{"compound": "rocksaline MgMoN2", "system": "tellurium replacing magnesium, on 1 of 8 sublattice sites", "method": "PET-OMAD-S+D3(BJ) (machine-learned potential)", "ΔE_sub [eV]": 7.64}
{"compound": "strontium lanthanum hafnium oxide SrLa2HfO6", "space_group": "No. 146", "system": "nitrogen replacing oxygen (next to 1 Hf, 2 La and 1 Sr), on 1 of 18 sublattice sites", "method": "r²SCAN+D3(BJ)-ATM", "remark": "doubtful: it includes the strain energy of another functional's geometry", "ΔE_sub [eV]": 5.52}
{"compound": "Ta-Ni compound TaNi", "space_group": "No. 194", "system": "palladium replacing nickel, on 1 of 18 sublattice sites", "method": "r²SCAN+rVV10", "ΔE_sub [eV]": 0.24}
{"compound": "potassium hafnium tantalum oxide K3HfTa2O9", "space_group": "No. 164", "system": "tungsten replacing tantalum, on 1 of 6 sublattice sites", "method": "optB88-vdW", "remark": "doubtful: it includes the strain energy of another functional's geometry", "ΔE_sub [eV]": 0.66}
{"compound": "tantalum niobium vanadium nitride Ta2NbVN4", "space_group": "No. 187", "system": "iron replacing vanadium, on 1 of 4 sublattice sites", "method": "BEEF-vdW", "ΔE_sub [eV]": 2.77}
{"compound": "OsOCl2", "space_group": "No. 71", "system": "fluorine replacing oxygen, on 1 of 9 sublattice sites", "method": "mBEEF", "remark": "doubtful: it includes the strain energy of another functional's geometry", "ΔE_sub [eV]": 0.05}
{"compound": "chromium aluminum fluoride CrAlF6", "space_group": "No. 163", "system": "zinc replacing aluminum, on 1 of 6 sublattice sites", "method": "PBEsol", "ΔE_sub [eV]": 5.52}
{"compound": "chalcopyrite CdGeP2", "system": "bromine replacing phosphorus, on 1 of 16 sublattice sites", "method": "GAM", "remark": "doubtful: it includes the strain energy of another functional's geometry", "ΔE_sub [eV]": 0.62}